Computed values

## NiPdZn2As2 [P-4m2, tetragonal]
DFT (PBEsol) results
cell volume V (Z = 1): 95.05 Å³

## cubic perovskite SrCoO3 [Pm-3m, cubic]
r2SCAN+U results
cell volume V: 55.95 Å³
number of formula units Z: 1